DFT (r2SCAN) predicts that TiSnO3 in I4/m has a net spin moment of 0.00 Bohr magnetons per atom.
hybrid DFT (HSE06) gives Sc₆BiSb₃As₂ in C2/m a calculated fundamental gap including spin–orbit effects of 0.00 eV.
DFT (r2SCAN) gives K₃Sr(BO₃)₂ in P3̄m1 a Sr-site V_zz of -2.34 ×10²¹ V/m², a quadrupole asymmetry parameter for strontium of 0.00, an abs(C_Q) for Sr of 17.3 MHz, a highest pure quadrupole resonance frequency of strontium of 2.88 MHz, a B-site V_zz of 2.69 ×10²¹ V/m² and a quadrupole asymmetry parameter for boron of 0.00.
r2SCAN+U gives YMnTeO₆ in C2/c (T = 600 K) a percentage ratio of third-order to harmonic forces under classical thermal sampling of 19, a 4ph percentage of the scattering rate of heat-carrying modes of 6 and a tunnelling contribution as a percentage of thermal conductivity of 14.
rVV10 predicts that CaPt₂GeSi in P4/nmm has a near-Fermi-level density of states (DOS, window half-width ≈ 0.2 eV) of 0.504 states/eV per atom.
In experiments on MnTiO3 (R-3), the ordered moment is 4.55 μB (trigonal, for Mn, 4.2 K). hybrid DFT (HSE06) predicts that pyrophanite (MnTiO₃) has a Mn spin magnetic moment m_s of 4.17 μ_B.
DFT (r2SCAN) predicts that the 99Ru Mössbauer parameters of Ta₅Fe₄Ru in P4/mmm has a Ru isomer shift relative to Ru metal of 0.03 mm/s, an eQV_zz(Ru) of -0.06 mm/s, a Ru-site V_zz of -0.80 ×10²¹ V/m² and a quadrupole asymmetry parameter for ruthenium of 0.00.
DFT (r2SCAN) gives α-Zr₂O(PO₄)₂ (T = 300 K) a median heat-carrier MFP of 29 nm, a median group speed of heat-conducting phonon modes of 3.2 km s⁻¹ and a median heat-carrier lifetime of 8.8 ps.